Crystal; Method; Remark; Result
Hf2S(0001) with a Na(111) overlayer; r2SCAN+rVV10; -; "work of separation W_sep 2.02 J/m²; shortest interatomic distance across the interface 2.66 angstrom; ΔΦ (Na relative to Hf2S) -3.38 eV"
KNdTe2(10-11) with a tetragonal GeO2(100) overlayer; r2SCAN+rVV10; -; "work of separation W_sep 0.56 J/m²; shortest interatomic distance across the interface 2.44 angstrom; interfacial dipole energy 1.74 eV"
Ba2PCl(0001) with a La2SiO5(010) overlayer; r2SCAN+rVV10; -; "work of separation W_sep 0.61 J/m²; shortest interatomic distance across the interface 2.68 angstrom; interfacial dipole energy -0.63 eV"
V3B2(201) with a NiAl(110) overlayer; r2SCAN+rVV10; -; "work of separation W_sep 4.53 J/m²; shortest interatomic distance across the interface 2.05 angstrom; ΔΦ (NiAl relative to V3B2) 0.286 eV"
PtF4(100) with a SiO2(101) [P41212] overlayer; r2SCAN+rVV10; -; "work of separation W_sep 2.11 J/m²; shortest interatomic distance across the interface 1.66 angstrom; interfacial dipole energy -1.36 eV"
Cu2MgSiS4(010) with a TaTe2(20-1) overlayer; r2SCAN+rVV10; this method failed a lab check: work of separation; work of separation W_sep 0.33 J/m²
Fm-3m Pd(100) on Fm-3m ScN(100); r2SCAN+rVV10; this method failed a lab check: work of separation; work of separation W_sep 2.26 J/m²
ScB2(10-11) with a Na(110) overlayer; r2SCAN+rVV10; -; "work of separation W_sep 1.15 J/m²; shortest interatomic distance across the interface 2.74 angstrom; ΔΦ (Na relative to ScB2) -0.924 eV"